6H-Ba3ZnSb2O9
functional: r2SCAN meta-GGA
vibrational entropy (50 K): 36 J/(mol K)
vibrational entropy (100 K): 118 J/(mol K)
vibrational entropy (200 K): 264 J/(mol K)
vibrational entropy (298 K): 376 J/(mol K)
vibrational entropy (600 K): 609 J/(mol K)
vibrational entropy (1000 K): 794 J/(mol K)

PbCu2CdTe3S (Cm)
functional: r2SCAN+rVV10, harmonic
ratio of the lowest phonon gap's upper edge to its lower (1 if there is no gap) by r2SCAN: 1.44
zero-point energy by r2SCAN: 22.8 meV per atom
vibrational entropy at 298 K by r2SCAN: 347.2 J/(mol K)

Ba2MgTeO6 (Fm-3m)
functional: r2SCAN meta-GGA
vibrational entropy (50 K): 13 J/(mol K)
vibrational entropy (100 K): 54 J/(mol K)
vibrational entropy (200 K): 142 J/(mol K)
vibrational entropy (298 K): 214 J/(mol K)
vibrational entropy (600 K): 367 J/(mol K)
vibrational entropy (1000 K): 490 J/(mol K)

Au3 Ba3 Pd2 (Cmcm, No. 63)
functional: r2SCAN meta-GGA
energy above hull: 17 meV/atom
cohesive energy: 3.80 eV/atom
states at Fermi level: 0.31 per eV per atom
unenhanced Sommerfeld coefficient: 5.84 mJ/(mol K²)
density: 8.70 g/cm³
formation energy with spin-orbit coupling: -0.721 eV/atom

Ag1 Co6 Ni1 (P4/mmm, No. 123), at 3 GPa
functional: PBEsol+DMFT
electronic heat capacity coefficient γ: 234.40 mJ/(mol K²)

MgCu4Ge2 (R-3m)
functional: r2SCAN meta-GGA
energy above hull: 90 meV/atom
cohesive energy: 3.58 eV/atom
states at Fermi level: 0.31 per eV per atom
unenhanced Sommerfeld coefficient: 5.11 mJ/(mol K²)
density: 6.86 g/cm³

Co1 Cu1 Ni2 (R3m, No. 160)
functional: r2SCAN meta-GGA
energy above hull: 62 meV/atom
cohesive energy: 4.43 eV/atom
states at Fermi level: 0.90 per eV per atom
unenhanced Sommerfeld coefficient: 8.48 mJ/(mol K²)
density: 9.23 g/cm³

SrAl2Si2 (P-3m1)
functional: r2SCAN meta-GGA
energy above hull: 0.0 meV/atom
cohesive energy: 4.02 eV/atom
states at Fermi level: 0.08 per eV per atom
unenhanced Sommerfeld coefficient: 0.95 mJ/(mol K²)
density: 2.90 g/cm³

Ba8 In2 Mg1 (C2/m, No. 12)
functional: r2SCAN meta-GGA
energy above hull: 9 meV/atom
cohesive energy: 2.33 eV/atom
states at Fermi level: 0.72 per eV per atom
unenhanced Sommerfeld coefficient: 18.6 mJ/(mol K²)
density: 4.20 g/cm³

Ir1 Mg1 Ni1 Zr1 (F-43m, No. 216)
functional: PBEsol+DMFT
electronic heat capacity coefficient γ: 6.472 mJ/(mol K²)

stoichiometric Ni3Al
functional: r2SCAN meta-GGA
volume change on forming from the elements: -7.63 %
heat of formation: -163.6 kJ/mol
energy above competing phases: -20.0 kJ/mol

Al4 O9 Sr3 (P-1, No. 2)
functional: r2SCAN meta-GGA
vibrational entropy (50 K): 21 J/(mol K)
vibrational entropy (100 K): 78 J/(mol K)
vibrational entropy (200 K): 197 J/(mol K)
vibrational entropy (298 K): 299 J/(mol K)
vibrational entropy (600 K): 528 J/(mol K)
vibrational entropy (1000 K): 720 J/(mol K)

CaPd4As3 (P4/mmm)
functional: r2SCAN meta-GGA
energy above hull: 49 meV/atom
cohesive energy: 4.01 eV/atom
states at Fermi level: 0.45 per eV per atom
unenhanced Sommerfeld coefficient: 8.48 mJ/(mol K²)
density: 7.90 g/cm³

Pd2 Si1 (I4/mmm, No. 139)
functional: r2SCAN meta-GGA
lowest optical phonon at the zone centre (negative if imaginary): 94.75 cm⁻¹
mean linear thermal expansion coefficient at 300 K: 12.53 10⁻⁶/K
mean Grüneisen parameter at 300 K: 2.361
heat capacity at constant pressure at 300 K: 72.36 J/(mol K)
entropy at 298.15 K: 101.25 J/(mol K)
experiment: Pd2 Si1 (P-62m): linear thermal expansion coefficient = 15.5 10⁻⁶/K

Ag3 Ca1 F12 (R-3c, No. 167)
functional: r2SCAN meta-GGA
energy above hull: 96 meV/atom
cohesive energy: 2.93 eV/atom
states at Fermi level: 0.79 per eV per atom
unenhanced Sommerfeld coefficient: 29.6 mJ/(mol K²)
density: 3.70 g/cm³

Cd3 Tb1 (Cmcm, No. 63)
functional: r2SCAN meta-GGA
energy above hull: 0.0 meV/atom
states at Fermi level: 0.45 per eV per atom
unenhanced Sommerfeld coefficient: 4.28 mJ/(mol K²)
density: 8.84 g/cm³